Computed values

Calculations on tetragonal Ca3 Hf1 Rh4 [P4/mmm] with r2SCAN yield a worst-axis ρ0λ of 15.6 ×10⁻¹⁶ Ω m².

Calculations on rhombohedral B4 O12 Sc3 Sr1 [R32] with r2SCAN yield a worst-axis ρ0λ of 147 ×10⁻¹⁶ Ω m² and a transport spin polarization Pt of -99 %.

Calculations on Ni2Pt [I41/amd] with r2SCAN yield a worst-axis ρ0λ of 8.33 ×10⁻¹⁶ Ω m² and a transport spin polarization Pt of 15 %.

With r2SCAN, we obtain for tetragonal Ge1 Nb2 [I4/mmm] a worst-axis ρ0λ of 19.2 ×10⁻¹⁶ Ω m².

Calculations on triclinic Ga1 Pd4 Pt2 [P1] with r2SCAN yield a worst-axis ρ0λ of 14.3 ×10⁻¹⁶ Ω m².

With r2SCAN, we obtain for hexagonal Ag3 Cu2 Y3 [P-62m] a worst-axis ρ0λ of 24.7 ×10⁻¹⁶ Ω m².

Calculations on tetragonal Fe4 Pd1 Zr5 [P4/mmm] with r2SCAN yield a worst-axis ρ0λ of 42.1 ×10⁻¹⁶ Ω m².

Calculations on orthorhombic Ca2 Pt2 Sr1 [Cmc21] with r2SCAN yield a worst-axis ρ0λ of 95.2 ×10⁻¹⁶ Ω m².

Calculations on monoclinic Eu5 I3 O10 Se2 [C2/m] with r2SCAN yield a worst-axis ρ0λ of 608 ×10⁻¹⁶ Ω m² and a transport spin polarization Pt of 100 %.

With r2SCAN, we obtain for orthorhombic As1 Co1 Y2 [Amm2] a worst-axis ρ0λ of 150 ×10⁻¹⁶ Ω m².

Calculations on tetragonal Cu8 La1 Ni4 [I4/mmm] with r2SCAN yield a worst-axis ρ0λ of 15.4 ×10⁻¹⁶ Ω m².

Calculations on hexagonal Mn5 Sb4 [P-6m2] with r2SCAN yield a worst-axis ρ0λ of 26.9 ×10⁻¹⁶ Ω m² and a transport spin polarization Pt of 74 %.